Calculated properties

CaCs$_{2}$H$_{2}$F$_{2}$ in I4/mmm (at 4 GPa) was studied in PBE0+SOC, where its calculated direct gap E$_{g}$,dir equals 5.295 eV.
Within r²SCAN+rVV10 with HSE06 band edges, a vacant As site in CuAsO$_{4}$ in C2/m (in equilibrium with the phases into which the crystal would decompose) (remark: further charges may be stable) is found to have a formation energy with the Fermi level at midgap of 4.46 eV.
Fe10O13(OH)4·4H2O in C2 was studied in r²SCAN+U, where its volume per atom equals 8.4 Å3/atom.
Within HSE06 hybrid DFT, Al$_{2}$SbAs(101) surface in I$\bar{4}$2d (a half-occupied layer of Sb termination above Al, from the bulk band edges) is found to have a valence band maximum below the vacuum level of 5.21 eV.
the yttrium neptunium sulfide Y$_{3}$NpS$_{4}$ in R$\bar{3}$m was studied in r2SCAN meta-GGA, where its magnetic moment equals 0.54 Bohr magnetons per atom.
Within r²SCAN with spin–orbit coupling, positive charge carriers (holes) in InAl$_{3}$B$_{4}$O$_{12}$ in R32 (remark: The holes are so heavy that they may hop rather than move in bands, which the calculation assumes) is found to have a 300 K Seebeck coefficient when doped to 1e+18 carriers per cubic centimeter of 817 uV/K, a 300 K Seebeck coefficient when doped to 1e+19 carriers per cubic centimeter of 618 uV/K, a 300 K Seebeck coefficient when doped to 1e+20 carriers per cubic centimeter of 420 uV/K and a 300 K Seebeck coefficient when doped to 1e+21 carriers per cubic centimeter of 217 uV/K.
intermetallic Co$_{5}$RhAl$_{6}$ in Cmmm was studied in r2SCAN meta-GGA, where its largest sphere-integrated spin magnetisation equals 0.72 μB.
intermetallic Zr$_{10}$Zn$_{3}$Bi$_{3}$ in P$\bar{6}$2m was studied in r2SCAN meta-GGA, where its real part ε$_{1}$ of the complex permittivity for 633 nm light equals 1.2 and its imaginary permittivity ε″ at 633 nm equals 21.
Ti2Nb3Si4 in P21/c was studied in r2SCAN meta-GGA, where its interband imaginary permittivity ε″ at 0.5 eV equals 70, its interband imaginary permittivity ε″ at 0.75 eV equals 52, its interband imaginary permittivity ε″ at 1 eV equals 38, its interband imaginary permittivity ε″ at 1.25 eV equals 30, its interband imaginary permittivity ε″ at 1.5 eV equals 25 and its interband imaginary permittivity ε″ at 2 eV equals 19.
Within r2SCAN meta-GGA, intermetallic Yb$_{3}$Pt$_{3}$TlPb$_{2}$ in Amm2 is found to have a volume per atom of 22.6 Å3/atom.
Within r²SCAN with spin–orbit coupling, intermetallic Mo$_{5}$CoRh$_{6}$ in Immm is found to have a magnetocrystalline anisotropy K of 0.12 MJ/m³, a magnetocrystalline anisotropy energy of 0.13 meV per magnetic atom and a spin magnetization of 0.13 T.
CaAg2Sn3 in Immm was studied in r2SCAN meta-GGA, where its reflectivity for light of wavelength 450 nm equals 61 %, its reflectivity for light of wavelength 550 nm equals 68 %, its reflectivity for light of wavelength 633 nm equals 73 % and its reflectivity for light of wavelength 650 nm equals 73 %.
the barium scandium tantalum oxide Ba$_{2}$ScTaO$_{6}$ in P4/mmm (-0.5% uniaxial strain along [001]) was studied in r2SCAN meta-GGA, where its E$_{strained}$ − E$_{unstrained}$ equals 0.352 meV atom⁻¹ and its tension-positive uniaxial stress equals -1.209 GPa.
Within HSE06, on the structure from r²SCAN+U, AlMoO$_{4}$H$_{2}$ in P2$_{1}$ is found to have a high-frequency relative permittivity of 3.94.
Within HSE06 hybrid DFT, the lanthanum copper oxide LaCuO$_{2}$ in C2/m is found to have a calculated energy band gap of 3.91 eV.
Within r²SCAN with spin–orbit coupling, holes in KScF4 in C2/m (remark: The holes are so heavy that they may hop rather than move in bands, which the calculation assumes) is found to have a 300 K Seebeck coefficient when doped to 1e+18 carriers per cubic centimeter of 816 uV/K, a 300 K Seebeck coefficient when doped to 1e+19 carriers per cubic centimeter of 618 uV/K, a 300 K Seebeck coefficient when doped to 1e+20 carriers per cubic centimeter of 419 uV/K and a 300 K Seebeck coefficient when doped to 1e+21 carriers per cubic centimeter of 219 uV/K.
Within r2SCAN meta-GGA, the chromium rhodium arsenide CrRhAs in P$\bar{6}$2m is found to have a magnetic moment of 0.00 Bohr magnetons per atom.
Within GW (G₀W₀@r²SCAN), SnMg$_{2}$SiAs$_{4}$ in I$\bar{4}$ is found to have a calculated energy band gap of 2.12 eV.
Within r²SCAN with HSE06 band edges, an O atom occupying a N lattice site in lithium aluminum nitride in Ia$\bar{3}$ (site 8a at 0 0 0, in the growth that favours it most) (remark: further charges may be stable) is found to have a formation energy in the +1 charge state with the Fermi level at the valence band maximum of -1.97 eV and a formation energy in the 0 charge state with the Fermi level at the valence band maximum of 2.11 eV.
Within LAK, InAgSeTe in R3m (+2.4% biaxial strain in the (0001) plane) is found to have a D(E) averaged from about 0.2 eV below to about 0.2 eV above E$_{F}$ of 0.242 states/eV per atom.
Within HSE06 hybrid DFT, the Zr self-interstitial in zirconium oxysulfide in P2$_{1}$3 is found to have a (+1/0) donor level above the valence band of 2.92 eV and a (+1/0) donor level below the conduction band of 0.62 eV.
Within AM05, the zirconium vanadium cobalt silicide ZrVCoSi$_{2}$ in I$\bar{4}$m2 is found to have a calculated energy band gap of 0.00 eV.
the potassium beryllium indium fluoride KBeInF$_{4}$ in P2$_{1}$/m was studied in r²SCAN+rVV10 shifted to the HSE06 gap, where its calculated onset–gap separation (E$_{onset}$ − E$_{gap}$) equals 0.01 eV, its optical absorption edge at 10 μm⁻¹ (direct transitions only) equals 1.77 eV and its ideal solar cell efficiency for a 0.5 μm thick absorber with direct absorption only equals 27.7 %.
Within r²SCAN+rVV10, Sb$_{8}$Se$_{3}$S$_{9}$ in P$\bar{1}$ is found to have a density of 4.91 g/cm^3, an E$_{compound}$ − E$_{competing}$ phases of 4 meV atom⁻¹ and an energy of cohesion of 3.22 eV per atom.
Within r²SCAN+rVV10, Na3TcBr8 in C222 is found to have a volume magnetization μ$_{0M}$ of 0.093 T and a spin polarization at E$_{F}$ of 37 %.
Within r²SCAN with HSE06's opening, amorphous SiO$_{2}$/largely crystalline HfO$_{2}$ carrying 3.6×10¹⁴ cations/cm² of Cs oxide as a layer (remark: a learned potential made the glass; this method failed its lab check) is found to have a calculated slab E$_{g}$ of 4.231 eV.
Within r2SCAN meta-GGA, a (201)-oriented surface of lead yttrium oxide PbY$_{2}$O$_{5}$ in Pnma is found to have a surface energy σ of 0.83 J/m2.
Within r²SCAN+rVV10, the potassium aluminum sulfide K$_{3}$AlS$_{3}$ in C2/m is found to have an energy above the convex hull of 0.0 meV atom⁻¹, an energy of cohesion of 3.75 eV per atom and a density of 2.05 g/cm^3.
the rubidium lithium tungsten oxide RbLiWO$_{4}$ in I$\bar{4}$ (-2.4% uniaxial strain along [001]) was studied in r2SCAN meta-GGA, where its wavenumber of the lowest-lying optical phonon at the Brillouin zone centre (negative if imaginary) equals 79.14 1/cm.
Within r2SCAN meta-GGA, intermetallic Pd$_{3}$Au$_{4}$In in Immm is found to have an interband imaginary permittivity ε″ at 3 eV of 8.9 and an interband imaginary permittivity ε″ at 5 eV of 5.6.
Within HSE06 hybrid DFT, the silver bismuth oxide Ag$_{5}$BiO$_{5}$ in C2/m is found to have a calculated band gap in the presence of spin-orbit coupling of 0.00 eV.
Within r2SCAN meta-GGA, the strontium calcium selenide SrCaSe$_{6}$ in P$\bar{4}$ is found to have a volume per atom of 25.2 Å3/atom.